Simulation summary

Calculations on Pd5HfAs (space group P4/mmm) with r2SCAN yield an average Bader volume of Hf of 12.5 Å³, an average Bader volume of Pd of 17.2 Å³ and an average Bader volume of As of 15.3 Å³. With r2SCAN, we obtain for In3ZnBa4 (space group P4/mmm) an average Bader volume of Ba of 31.4 Å³, an average Bader volume of Zn of 38.6 Å³ and an average Bader volume of In of 45.6 Å³. With r2SCAN, we obtain for Zn2Hf (space group P63/mmc) an average Bader volume of Hf of 15.5 Å³ and an average Bader volume of Zn of 17.1 Å³. Calculations on CuMg15 (space group P-6m2) with r2SCAN yield an average Bader volume of Mg of 13.6 Å³ and an average Bader volume of Cu of 41.6 Å³. With r2SCAN, we obtain for Rh2SrBa3O9 (space group P-3m1) an average Bader volume of Ba of 22.8 Å³, an average Bader volume of Sr of 14.4 Å³, an average Bader volume of Rh of 10.1 Å³ and an average Bader volume of O of 12.9 Å³. Calculations on Al7Ga2Y3 (space group Cmmm) with r2SCAN yield an average Bader volume of Y of 16.7 Å³, an average Bader volume of Ga of 28.9 Å³ and an average Bader volume of Al of 17.4 Å³. With r2SCAN+rVV10, we obtain for Ag2Te2S5 (space group Ima2) an average Bader volume of Ag of 22.0 Å³, an average Bader volume of Te of 23.5 Å³ and an average Bader volume of S of 26.2 Å³. Calculations on YBaBO4 (space group P21/m) with r2SCAN yield an average Bader volume of Ba of 22.9 Å³, an average Bader volume of Y of 11.9 Å³, an average Bader volume of B of 1.2 Å³ and an average Bader volume of O of 13.5 Å³. Calculations on MgBa2B6O12 (space group R-3) with r2SCAN yield an average Bader volume of Ba of 23.6 Å³, an average Bader volume of Mg of 4.8 Å³, an average Bader volume of B of 1.5 Å³ and an average Bader volume of O of 14.9 Å³. Calculations on Al3Zr10Sb3 (space group P-62m) with r2SCAN yield an average Bader volume of Zr of 18.5 Å³, an average Bader volume of Al of 24.3 Å³ and an average Bader volume of Sb of 29.8 Å³. Calculations on V2Se3 (space group P21/m) with r2SCAN yield an average Bader volume of V of 10.6 Å³ and an average Bader volume of Se of 26.3 Å³. With r2SCAN, we obtain for Sc7Rh2Bi2 (space group Imm2) an average Bader volume of Sc of 13.9 Å³, an average Bader volume of Rh of 37.3 Å³ and an average Bader volume of Bi of 39.8 Å³. With r2SCAN, we obtain for Ni2Ho5Sb (space group I4/mcm) an average Bader volume of Ho of 19.9 Å³, an average Bader volume of Ni of 25.0 Å³ and an average Bader volume of Sb of 38.9 Å³. With r2SCAN, we obtain for Ca2HfPt4Si3 (space group P-4m2) an average Bader volume of Ca of 13.0 Å³, an average Bader volume of Hf of 14.3 Å³, an average Bader volume of Pt of 25.2 Å³ and an average Bader volume of Si of 14.3 Å³. With r2SCAN, we obtain for InCu6O8Cl (space group Fm-3m) an average Bader volume of Cu of 10.4 Å³, an average Bader volume of In of 10.8 Å³, an average Bader volume of Cl of 28.1 Å³ and an average Bader volume of O of 10.9 Å³. Calculations on C10H11ClO3 (space group Cc) with r2SCAN+rVV10 yield an average Bader volume of C of 8.8 Å³, an average Bader volume of H of 6.2 Å³, an average Bader volume of O of 13.1 Å³ and an average Bader volume of Cl of 30.5 Å³.